Calculated properties

Rb₂RaBr₄ (rubidium radium bromide) [I4̄2d, no. 122] / r2SCAN+rVV10 / field gradient Vzz (Rb): -1.17 ×10²¹ V/m² / field gradient's asymmetry (Rb): 0.57 / quadrupole coupling size (Rb): 3.77 MHz / highest NQR line (Rb): 1.98 MHz / field gradient Vzz (Ra): 7.53 ×10²¹ V/m² / field gradient's asymmetry (Ra): 0.00
BaSr2Ca2F10 [I4/mmm] / r2SCAN / field gradient Vzz (Ba): -14.1 ×10²¹ V/m² / field gradient's asymmetry (Ba): 0.00 / quadrupole coupling size (Ba): 80.3 MHz / highest NQR line (Ba): 40.1 MHz / field gradient Vzz (Sr): -1.07 ×10²¹ V/m² / field gradient's asymmetry (Sr): 0.00